Calculated properties

formula	symmetry	functional	remark	result
Be4As2O	R-3	r²SCAN+rVV10	-	net magnetic moment 0.00 μB per formula unit
SmNi4Si	Cmmm	r2SCAN	4f moments left out	net magnetic moment 0.00 μB per formula unit
K2Nb2O5F	P4/mmm	r2SCAN	-	magnetic moment 0.00 μB per formula unit
CaMg8Hg15Cd8S32	I-4	HSEsol	-	magnetic moment 0.00 μB/formula unit
KV15F48	P-1	r²SCAN+U	the magnetic order is undecided	total spin moment per formula unit 26.00 μB
AgAlSiSe4	I-4	r2SCAN	-	net magnetic moment 0.00 μB/formula unit
Ni4Zn	I4/m	HSE06	-	net moment 2.66 μB/formula unit
Zn2Ge2As3P	C2	r²SCAN+rVV10	-	total magnetic moment per formula unit 0.00 μB